{"compound": "calcium hafnium oxide (CaHfO3)", "space_group": "#140", "method": "r2SCAN shifted to the HSE06 gap", "E_onset (direct absorption, α = 1/μm) [eV]": 6.19, "calculated offset of the absorption onset above the band gap [eV]": 0.37, "E_onset (direct absorption, α = 10/μm) [eV]": 6.46, "absorption coefficient at 589 nm from direct transitions [per μm]": 0.00, "limiting efficiency of a 0.5-micrometre-thick solar cell based on the direct absorption spectrum [%]": 0.0}
{"compound": "rubidium potassium sodium telluride (RbKNa2Te2)", "space_group": "#99", "method": "r2SCAN+rVV10 shifted to the HSE06 gap", "E_onset (direct absorption, α = 1/μm) [eV]": 2.88, "calculated offset of the absorption onset above the band gap [eV]": 0.05, "E_onset (direct absorption, α = 10/μm) [eV]": 3.85, "absorption coefficient at 589 nm from direct transitions [per μm]": 0.00, "limiting efficiency of a 0.5-micrometre-thick solar cell based on the direct absorption spectrum [%]": 5.8}
{"compound": "sodium magnesium uranium nitride (Na4MgU3N8)", "space_group": "#166", "method": "r2SCAN shifted to the HSE06 gap", "E_onset (direct absorption, α = 1/μm) [eV]": 3.01, "calculated offset of the absorption onset above the band gap [eV]": 0.33, "E_onset (direct absorption, α = 10/μm) [eV]": 3.39, "absorption coefficient at 589 nm from direct transitions [per μm]": 0.00, "limiting efficiency of a 0.5-micrometre-thick solar cell based on the direct absorption spectrum [%]": 3.9}
{"compound": "LaAuO3", "space_group": "Pbcm", "method": "r2SCAN shifted to the HSE06 gap", "E_onset (direct absorption, α = 1/μm) [eV]": 3.66, "calculated offset of the absorption onset above the band gap [eV]": 0.15, "E_onset (direct absorption, α = 10/μm) [eV]": 4.10, "absorption coefficient at 589 nm from direct transitions [per μm]": 0.00, "limiting efficiency of a 0.5-micrometre-thick solar cell based on the direct absorption spectrum [%]": 0.8}